Simulation summary

Fe2O(CO3)2 (space group P21/c)
functional: r2SCAN+U
energy above hull: 90 meV/atom
density: 2.10 g/cm³

GeTa (space group Immm)
functional: r²SCAN
field gradient Vzz (Ta): -12.3 ×10²¹ V/m²
field gradient's asymmetry (Ta): 0.65
quadrupole coupling size (Ta): 940 MHz
highest NQR line (Ta): 192 MHz
field gradient Vzz (Ge): 8.36 ×10²¹ V/m²
field gradient's asymmetry (Ge): 0.96

Cl₂I₂MgRb₂ (space group I4/mmm)
functional: r2SCAN+rVV10
nearest neighbours (Mg–Cl): 2.55 Å
nearest neighbours (Mg–I): 2.92 Å
nearest neighbours (Rb–Cl): 3.44 Å

TiPtCu2 (space group P4/mmm)
functional: HSE
remark: doubtful: a missing or small moment may come from starting with too little spin, or none
lowest optical phonon at the zone centre (negative if imaginary): 103.2 cm⁻¹

Fr2CuMnCl6 (space group I4/mmm)
functional: r2SCAN+U+rVV10 shifted to the HSE06 gap
theoretical onset above band gap: 0.10 eV
onset of direct absorption at 10 per μm: 1.99 eV
efficiency of an ideal solar cell 0.5 μm thick by direct absorption: 23.5 %

AlNi₁₄Si (space group P4/mmm)
functional: r²SCAN
net magnetic moment: 0.49 μB/atom

NiAs-type ScTe, (202̄1) facet
functional: r2SCAN+rVV10
surface energy: 0.91 J/m2

GeN₄SiZn₂ (space group P2₁), point defect Li(Zn), 2a (0.08, 0, 0.37)
functional: DD-RSH-CAM
remark: further charges may be stable
transition level above valence band (0/-1): 1.21 eV
transition level below conduction band (0/-1): 3.59 eV